Simulation summary

Q: What does r²SCAN + spin-orbit coupling give for holes in monoclinic BaAsSe2 in C2?
A: The maximum power factor divided by relaxation time at room temperature is 26 ×10¹⁰ W/(m K² s), the maximum power factor divided by relaxation time at 600 K is 39 ×10¹⁰ W/(m K² s) and the maximum power factor divided by relaxation time at 900 K is 42 ×10¹⁰ W/(m K² s).

Task: estimate the HSE06 + spin-orbit coupling result for holes in monoclinic C14H6AgN7O3 in Cm.
Answer: maximum power factor divided by relaxation time at room temperature 12 ×10¹⁰ W/(m K² s), maximum power factor divided by relaxation time at 600 K 14 ×10¹⁰ W/(m K² s) and maximum power factor divided by relaxation time at 900 K 13 ×10¹⁰ W/(m K² s)

Task: estimate the r²SCAN + spin-orbit coupling result for negative charge carriers (e⁻) in monoclinic Ge(TeO3)2 in P21/c.
Answer: maximum power factor divided by relaxation time at room temperature 19 ×10¹⁰ W/(m K² s), maximum power factor divided by relaxation time at 600 K 28 ×10¹⁰ W/(m K² s) and maximum power factor divided by relaxation time at 900 K 33 ×10¹⁰ W/(m K² s)

Q: What does HSE06 + spin-orbit coupling give for holes in AgMgGaSe3 in Cm?
A: The maximum power factor divided by relaxation time at room temperature is 13 ×10¹⁰ W/(m K² s), the maximum power factor divided by relaxation time at 600 K is 26 ×10¹⁰ W/(m K² s) and the maximum power factor divided by relaxation time at 900 K is 36 ×10¹⁰ W/(m K² s).

Q: What does r²SCAN + spin-orbit coupling give for holes in monoclinic AgMgGaTe3 in Cm (remark: The undoped crystal's own electrons and holes change the coefficient by 10 μV/K or more up to 10¹⁸ per cm³ at 600 K and up to 10¹⁹ at 900 K, and the second set's often at heavier doping and lower temperature too. Those values, of which some even have their sign reversed, hang on the gap, and on giving electrons and holes the same relaxation time. r2SCAN usually makes a gap too narrow. HSE06 gives these bands a gap of 0.97 eV)?
A: The maximum power factor divided by relaxation time at room temperature is 11 ×10¹⁰ W/(m K² s), the maximum power factor divided by relaxation time at 600 K is 21 ×10¹⁰ W/(m K² s) and the maximum power factor divided by relaxation time at 900 K is 30 ×10¹⁰ W/(m K² s).

Q: What does r²SCAN + spin-orbit coupling give for holes in monoclinic ordered CuBSe0.5S1.5 in C2?
A: The max. power factor/τ (Seebeck magnitude ≥ 100 μV/K, T = 300 K) is 11 ×10¹⁰ W/(m K² s).

Task: estimate the r²SCAN + spin-orbit coupling result for electrons in Ga2AlSb3 in I-4m2 (remark: The undoped crystal's own electrons and holes change the coefficient by 10 μV/K or more up to 10¹⁸ per cm³ at 900 K, and the second set's often at heavier doping and lower temperature too. Those values hang on the gap, and on giving electrons and holes the same relaxation time. r2SCAN usually makes a gap too narrow. HSE06 gives these bands a gap of 0.96 eV).
Answer: maximum power factor divided by relaxation time at room temperature 18 ×10¹⁰ W/(m K² s), maximum power factor divided by relaxation time at 600 K 41 ×10¹⁰ W/(m K² s) and maximum power factor divided by relaxation time at 900 K 78 ×10¹⁰ W/(m K² s)

Task: estimate the HSE06 + spin-orbit coupling result for holes in RbLu(SO4)2 in P2/c (remark: The holes are so heavy that they may hop rather than move in bands, which the calculation assumes).
Answer: maximum power factor divided by relaxation time at room temperature 6.2 ×10¹⁰ W/(m K² s) and maximum power factor divided by relaxation time at 900 K 6.8 ×10¹⁰ W/(m K² s)

Q: What does r²SCAN + spin-orbit coupling give for negative charge carriers (e⁻) in tetragonal KAg2PS4 in I-42m?
A: The max. power factor/τ (Seebeck magnitude ≥ 100 μV/K, T = 600 K) is 5.7 ×10¹⁰ W/(m K² s) and the max. power factor/τ (Seebeck magnitude ≥ 100 μV/K, T = 900 K) is 14 ×10¹⁰ W/(m K² s).

Task: estimate the HSE06 + spin-orbit coupling result for holes in chalcopyrite MgGeAs2.
Answer: maximum power factor divided by relaxation time at room temperature 7.8 ×10¹⁰ W/(m K² s), maximum power factor divided by relaxation time at 600 K 26 ×10¹⁰ W/(m K² s) and maximum power factor divided by relaxation time at 900 K 47 ×10¹⁰ W/(m K² s)

Q: What does r²SCAN + spin-orbit coupling give for negative charge carriers (e⁻) in cotunnite-type CaF2?
A: The max. power factor/τ (Seebeck magnitude ≥ 100 μV/K, T = 300 K) is 6.3 ×10¹⁰ W/(m K² s).

Task: estimate the HSE06 + spin-orbit coupling result for electrons in UO2(SeO3) in P21/m (remark: The electrons are so heavy that they may hop rather than move in bands, which the calculation assumes).
Answer: maximum power factor divided by relaxation time at room temperature 3.3 ×10¹⁰ W/(m K² s), maximum power factor divided by relaxation time at 600 K 2.5 ×10¹⁰ W/(m K² s) and maximum power factor divided by relaxation time at 900 K 2.2 ×10¹⁰ W/(m K² s)